Simulation summary

[r2SCAN+rVV10] YBiO4 (P2/c): magnetization M = 0.00 μB/atom
[rev-vdW-DF2] CuAsTe (P21/m): magnetization M = 0.00 μB/atom
[r²SCAN] Pt2HfGa (Cmcm, no. 63): magnetization M = 0.00 μB/atom
[r2SCAN+U] NaBiMoO6 (R3): magnetization M = 0.00 μB/atom
[r2SCAN+rVV10] potassium tetrabromopalladate (K2PdBr4) (P4/mmm, no. 123): magnetization M = 0.00 μB/atom
[r2SCAN+rVV10] LaY2SnPo2 (P-3m1): magnetization M = 0.00 μB/atom
[r2SCAN+rVV10] AlB2-type zirconium boride: magnetization M = 0.00 μB/atom
[PBEsol] Hf4AsSe3 (P-6m2, no. 187): magnetization M = 0.00 μB/atom